Computed values

Formula; Space group; Method; Result
monoclinic RaSrCuO3; C2/m; DFT (r2SCAN); "density of states effective mass for electrons 6.8 m_e; effective density of states in the conduction band at 300 K 4.5e+20 cm⁻³; gap to the next-higher conduction band in the same spin channel 0.00 eV; hole effective mass m_h* 0.77 m_e; density of states effective mass of holes 5.2 m_e; valence-band effective DOS at 300 K 3e+20 cm⁻³"
BaBi2CoO2(PO4)2; P21/c; r²SCAN+U; "density of states effective mass for electrons 1.9 m_e; effective density of states in the conduction band at 300 K 6.7e+19 cm⁻³; gap to the next-higher conduction band in the same spin channel 0.00 eV; energy separation to the opposite-spin conduction band minimum 0.01 eV; hole effective mass m_h* 16 m_e; density of states effective mass of holes 5.7 m_e"